Compound	Space group	Theory	Result
Ag2Au6Ge	Cmmm	r2SCAN meta-GGA	4d-projected electron count per Ag site in the occupied bands 9.9; barycentre of the filled part of the Ag 4d band referenced to the Fermi energy -4.48 eV; 5d-projected electron count per Au site in the occupied bands 9.7; barycentre of the filled part of the Au 5d band referenced to the Fermi energy -4.37 eV; 4s-projected electron count per Ge site in the occupied bands 1.7; barycentre of the filled part of the Ge 4s band referenced to the Fermi energy -8.25 eV
hexagonal Ga3Zr5Sc	P6_3/mcm	r2SCAN meta-GGA	4p-projected electron count per Ga site in the occupied bands 2.5; barycentre of the filled part of the Ga 4p band referenced to the Fermi energy -2.09 eV
tetragonal Li2CsTeI	I4mm	r²SCAN+rVV10	5p-projected electron count per Cs site in the occupied bands 6.0; normalized first moment of the occupied Cs 5p projected density of states about the VBM -8.15 eV; 5s-projected electron count per Te site in the occupied bands 1.8; normalized first moment of the occupied Te 5s projected density of states about the VBM -9.19 eV; 5p-projected electron count per Te site in the occupied bands 5.4; normalized first moment of the occupied Te 5p projected density of states about the VBM -0.57 eV
orthorhombic Zn2Co3Fe	Cmmm	r2SCAN meta-GGA	3d-projected electron count per Fe site in the occupied bands 6.7; barycentre of the filled part of the Fe 3d band referenced to the Fermi energy -3.01 eV; 3d-projected electron count per Co site in the occupied bands 8.0; barycentre of the filled part of the Co 3d band referenced to the Fermi energy -2.07 eV; 3d-projected electron count per Zn site in the occupied bands 9.9; barycentre of the filled part of the Zn 3d band referenced to the Fermi energy -7.31 eV
Pd3AuSn	C2/c	r2SCAN meta-GGA	5p-projected electron count per Sn site in the occupied bands 2.6; barycentre of the filled part of the Sn 5p band referenced to the Fermi energy -4.21 eV
Y2CuAl2	C2/m	r2SCAN meta-GGA	4d-projected electron count per Y site in the occupied bands 2.0; barycentre of the filled part of the Y 4d band referenced to the Fermi energy -1.70 eV; 3d-projected electron count per Cu site in the occupied bands 9.7; barycentre of the filled part of the Cu 3d band referenced to the Fermi energy -3.24 eV; 3p-projected electron count per Al site in the occupied bands 2.5; barycentre of the filled part of the Al 3p band referenced to the Fermi energy -1.91 eV
tetragonal Sn3ZnPt12	P4/mmm	r2SCAN meta-GGA	5d-projected electron count per Pt site in the occupied bands 9.0; barycentre of the filled part of the Pt 5d band referenced to the Fermi energy -3.33 eV; 3d-projected electron count per Zn site in the occupied bands 10; barycentre of the filled part of the Zn 3d band referenced to the Fermi energy -6.94 eV; 5s-projected electron count per Sn site in the occupied bands 1.5; barycentre of the filled part of the Sn 5s band referenced to the Fermi energy -7.97 eV
tetragonal AgTeSe2	I4mm	r2SCAN meta-GGA	4d-projected electron count per Ag site in the occupied bands 9.8; barycentre of the filled part of the Ag 4d band referenced to the Fermi energy -4.05 eV; 5s-projected electron count per Te site in the occupied bands 1.9; barycentre of the filled part of the Te 5s band referenced to the Fermi energy -11.94 eV; 5p-projected electron count per Te site in the occupied bands 3.7; barycentre of the filled part of the Te 5p band referenced to the Fermi energy -4.04 eV